Formula & Symmetry & Method & Saturation magnetisation μ_0M_s [T] \\
\hline
Rb3Ac3UTe8 & R-3m & r²SCAN+rVV10 & 0.035 \\
lithium vanadium oxide (Li3V5O8) & C2/m & r²SCAN+U & 0.16 \\